According to r2SCAN + spin-orbit coupling, electrons in YZnSn (P63/mmc) (remark: The undoped crystal's own electrons and holes change the coefficient by 10 μV/K or more up to 10²¹ per cm³ at 300 K, up to 10²¹ at 600 K and up to 10²¹ at 900 K, and the second set's often at heavier doping and lower temperature too. Those values hang on the overlap, and on giving electrons and holes the same relaxation time. r2SCAN can close a real gap. HSE06 gives these bands no gap) has a Seebeck coefficient at 600 K (doping 1e+18 per cm³) of -22 μV/K, a Seebeck coefficient at 600 K (doping 1e+19 per cm³) of -22 μV/K, a Seebeck coefficient at 600 K (doping 1e+20 per cm³) of -23 μV/K and a Seebeck coefficient at 600 K (doping 1e+21 per cm³) of -21 μV/K. According to r²SCAN, InBi₂ (#129) has a computed band gap of 0.00 eV. At the r²SCAN level, LaCdSbO (#129) (300 K) shows a lattice thermal conductivity of 2.4 W/(m K), an isotopically pure lattice thermal conductivity of 2.4 W/(m K), a lattice thermal conductivity in 100 nm grains of 1.6 W/(m K), a lattice thermal diffusivity of 1.4 mm²/s, an isochoric heat capacity of 1.68 MJ/(m³ K) and a heat capacity weighted anharmonic linewidth percent of frequency of 4.0. According to r²SCAN, Y₃Rh₂Cu (#164) has a unscreened plasma energy of free electrons of 4.41 eV, a lowest plasmon of 11.64 eV, a plasmonic quality −ε1/ε2 at 633 nm of 0.48, a sunlight absorbed by an opaque piece of 40 %, a daylight through a 10 nm film of 43 % and a width of hyperbolic range of 0.00 eV. According to r2SCAN+rVV10, C9H12CuN4O6 (P-1) has a net magnetic moment of 0.03 μB/atom. According to r²SCAN, CsCuAlF₆ (#62) (remark: has imaginary modes) has a most imaginary phonon frequency of -45 cm-1, a highest phonon frequency of 696 cm-1 and a highest longitudinal phonon frequency at gamma of 696 cm-1. According to r²SCAN, In₃As₂ (#166) has a lowest optical phonon at the zone centre (negative if imaginary) of 58.39 cm⁻¹. According to r²SCAN, Rb₂Li₄Gd₄S₉ (#12) has a mean Bader basin volume (Rb) of 27.6 Å³, a mean Bader basin volume (Li) of 3.6 Å³, a mean Bader basin volume (Gd) of 16.9 Å³ and a mean Bader basin volume (S) of 34.2 Å³. At the r2SCAN+rVV10 level, a sheet of Ga2TeSe (C2/m) (1 layer) shows a cleavage energy of 0.23 J/m2. According to r²SCAN, Sr₂CaRh₃O₈ (#160) has a largest spin moment within a sphere of 0.17 μB. According to DFT-LDA, ZrVS₃Te (#156) has a formation energy of -1.03 eV/atom. At the GGA-PBEsol level, MgCd2Zn2O5 (R3m) (+1% biaxial strain in the (10-10) plane) shows a lowest optical phonon at the zone centre (negative if imaginary) of 33.60 cm⁻¹. At the r²SCAN level, diffusion of interstitial beryllium in bulk 2H-MoS₂ (#194) (2+ charge state) shows a migration barrier (within the (0 0 1) plane) of 0.69 eV. At the r²SCAN level, SrY₅In₃ (#193) shows a mean Bader charge (Sr) of 1.10 e, a mean Bader charge (Y) of 1.23 e and a mean Bader charge (In) of -2.41 e. At the r2SCANh level, RbAg₅Se₃ (#125) shows a formation energy of -0.43 eV/atom. At the B3LYP level, ordered In₀.₅Ga₀.₂₅Al₀.₂₅As (#121) shows a computed widest gap near the Fermi level of 1.440 eV and a computed gap between filled and empty levels of 1.440 eV.